Calculations on ScPd<sub>2</sub>In<sub>2</sub> (P-3m1) with r²SCAN yield a 450 nm reflectance of 49 %, a 550 nm reflectance of 50 %, a 633 nm reflectance of 53 % and a 650 nm reflectance of 53 %. With r2SCAN+rVV10, we obtain for ordered Ga<sub>0.2</sub>Al<sub>0.8</sub>Sb (Imm2) an a-axis electron effective mass of 0.18 m_0, a c-axis electron effective mass of 0.25 m_0 and a m<sub>e</sub>* along b of 0.43 m_0. Calculations on La<sub>4</sub>In<sub>3</sub> (R-3) with PET-MAD-S 1.6 (machine-learned potential) yield a formation energy per atom of -0.55 eV per atom. Calculations on MgIr4B4 (P42/n) with r²SCAN yield a G-modulus of 64.3 GPa, a Young's modulus of 177 GPa, a Poisson ratio (ν) of 0.37, a theoretical density of 12.2 g/cm³, a K of 221 GPa and an elastic anisotropy (universal index) of 1.0. With vdW-DF3-opt1, we obtain for a (110) film of MgInSnBi (about 7 Å thick (on the ordered crystal's own axes), with Cd for the outermost In) an electron work function of 4.25 eV. Calculations on KAcSeTe (R3m) with GGA-PBEsol yield a lowest optical phonon frequency at Γ (imaginary shown as negative) of 80.35 cm-1, a one-third of the trace of the high-frequency dielectric tensor of 5.626, an isotropically averaged refractive index n(λ → ∞) of 2.372 and an optical birefringence (extraordinary minus ordinary) of -0.335. Calculations on Sr3PdPt8 (R-3m) with r²SCAN yield an average interband contribution to Im(ε) in the 800–2500 nm range of 38. Calculations on Ca<sub>2</sub>Cu<sub>4</sub>ZnGa<sub>3</sub> (P-4m2) with r²SCAN yield a resistivity–mean free path product along the worst axis of 14.3 ×10⁻¹⁶ Ω m². With r2SCAN+rVV10, we obtain for Fr<sub>2</sub>KScCl<sub>6</sub> (Fm-3m) a number of electrons in occupied 3p states per K atom of 6.0, a mean energy of the filled potassium 3p states measured from the valence band edge of -10.93 eV, a number of electrons in occupied 3d states per Sc atom of 1.5, a number of electrons in occupied 3p states per Cl atom of 5.6 and a mean energy of the filled chlorine 3p states measured from the valence band edge of -1.02 eV. With PBEsol+DMFT, we obtain for La<sub>2</sub>Ir<sub>3</sub>NiP<sub>4</sub> (P-4m2) (+3.6% shear, axes [110] and [001]) (remark: doubtful: the cells may differ in a second way, such as a distortion that only some of them made, so their differences needn't come from the stated change) a quasiparticle mass enhancement of 1.090. Calculations on the (100) surface of BaSrTi2O6 (P4mm) with r²SCAN yield a γ<sub>surf</sub> of 1.18 J/m2. With r²SCAN, we obtain for FeNi<sub>5</sub> (Cmmm) (remark: without LO-TO splitting) a highest phonon wavenumber at q = 0 (without LO–TO splitting) of 288 cm-1. With r²SCAN, we obtain for Fe6Si5 (C2/m) an average Bader charge of Fe of -0.05 e and an average Bader charge of Si of 0.06 e. With r2SCAN with HSE06 band edges, we obtain for Nb<sub>Hf</sub> in monoclinic hafnium oxide (P2<sub>1</sub>/c) a charge-state transition level (0/-) referenced to the VBM of 4.25 eV and a charge-state transition level (-/2-) referenced to the VBM of 5.59 eV. With r2SCAN+D3(BJ)-ATM, we obtain for Ca<sub>2</sub>LaBiO<sub>6</sub> (C2/m) a lowest optical phonon frequency at Γ (imaginary shown as negative) of -39.72 cm-1, a one-third of the trace of the high-frequency dielectric tensor of 4.181 and an isotropically averaged refractive index n(λ → ∞) of 2.045. Calculations on Zr<sub>5</sub>SbP<sub>2</sub> (I4/mcm) with r²SCAN yield a density of states at the Fermi energy including spin-orbit interaction of 0.45 per eV per atom. Calculations on HfF4 (P21/c) with r²SCAN yield an average electron effective mass of 2.70 m_0. Calculations on BiAs<sub>2</sub>S<sub>4</sub> (P1) with r2SCAN+rVV10 yield a G-modulus of 12.0 GPa, a Young's modulus of 30.8 GPa, a Poisson ratio (ν) of 0.28, a theoretical density of 4.69 g/cm³, a K of 21.8 GPa and an elastic anisotropy (universal index) of 1.8. Calculations on KCuHF6 (P1) with r²SCAN yield an average electron effective mass of 15.00 m_0. With r²SCAN, we obtain for Mg<sub>4</sub>CuIn (C2/c) an ε<sub>2</sub> at 0.5 eV excluding the intraband (Drude) term of 138, an ε<sub>2</sub> at 0.75 eV excluding the intraband (Drude) term of 79, an ε<sub>2</sub> at 1 eV excluding the intraband (Drude) term of 62, an ε<sub>2</sub> at 1.25 eV excluding the intraband (Drude) term of 43, an ε<sub>2</sub> at 1.5 eV excluding the intraband (Drude) term of 36 and an ε<sub>2</sub> at 2 eV excluding the intraband (Drude) term of 20. Calculations on ordered BaTeSe<sub>0.5</sub>S<sub>0.5</sub> (P1) with optB88-vdW yield a formation energy per atom of -1.39 eV per atom. Calculations on Bi2MgTe4 (R-3m) with vdW-DF-cx yield a formation energy per atom of -0.40 eV per atom. Calculations on C<sub>22</sub>H<sub>14</sub>N<sub>2</sub> (P2<sub>1</sub>/c) (at 1 GPa) with optB86b-vdW (remark: doubtful) yield a harmonic average of the effective mass of holes over crystal directions of 2.299 m_0. With PET-MAD-S 1.6+D3(BJ) (machine-learned potential), we obtain for MgCdZn2O4 (P-42m) a second-order elastic constant C<sub>44</sub> of 52.96 GPa, a polycrystalline Poisson's ratio ν (Hill average) of 0.387, a polycrystalline longitudinal sound velocity of 5.686 km/s, a S-wave velocity of the polycrystalline material of 2.442 km/s and an elastic-constant Debye temperature T<sub>D</sub> of 352.6 K. Calculations on GaMoO<sub>3</sub> (P6<sub>3</sub>/mmc) (temperature: 300) with r2SCAN+U yield a four-phonon contribution to the total scattering rate of heat-carrying phonons at 300 K (BTE, r2SCAN+U) of 7.8 % and a Λ<sub>50</sub> (r2SCAN+U phonon BTE, 300 K) of 216.1 nm. With LDA, we obtain for In5GaAs4Sb2 (C222) a formation energy per atom of -0.17 eV per atom. Calculations on Hf<sub>2</sub>ZrSnN (Cmcm) with r²SCAN yield an average Bader charge of Hf of 1.24 e, an average Bader charge of Zr of 1.19 e, an average Bader charge of Sn of -1.68 e and an average Bader charge of N of -1.99 e. With r²SCAN, we obtain for ZnPtTeO<sub>6</sub> (P4<sub>2</sub>nm) (at T = 600 K) a third-order force as a percentage of the second-order force for classical thermal displacements of 18, a four-phonon scattering as a percentage of all scattering of heat-carrying phonons of 13 and a percentage of κ<sub>lat</sub> carried by phonon coherences of 7. With r2SCAN + spin-orbit coupling, we obtain for electrons in LuNbO4 (P2/c) a thermopower S with 1e+18 carriers/cm³ at 600 K of -775 μV/K, a thermopower S with 1e+19 carriers/cm³ at 600 K of -576 μV/K, a thermopower S with 1e+20 carriers/cm³ at 600 K of -379 μV/K and a thermopower S with 1e+21 carriers/cm³ at 600 K of -190 μV/K. Calculations on ordered FeGe<sub>0.2</sub>Si<sub>0.8</sub> (P-3m1) with r²SCAN yield a G-modulus of 112 GPa and a Young's modulus of 282 GPa. Calculations on Pd3V2S8 (P-3m1) (at 600 K) with r2SCAN+rVV10 yield a phonon frequency at 50% of cumulative κ<sub>lat</sub> (grain size 100 nm) of 35 cm-1 and a phonon frequency at 90% of cumulative κ<sub>lat</sub> (grain size 100 nm) of 121 cm-1. With r²SCAN, we obtain for Sr<sub>6</sub>CaSn(BO<sub>3</sub>)<sub>6</sub>(11-20) surface (R-3) (remark: about 1.4 eV more on a face of like energy) a depth of the conduction band minimum below the vacuum level in semilocal DFT of -0.33 eV and a surface ionization energy (IE) calculated with a semilocal XC functional of 4.42 eV.